Calculated properties

formula, space group, functional, CIELAB lightness L*, redness (a*), yellowness (b*), chroma in the CIE L*a*b* colour space
Y₄GeTe₂S, P2/m, r2SCAN+rVV10, 62, 2, 2, 3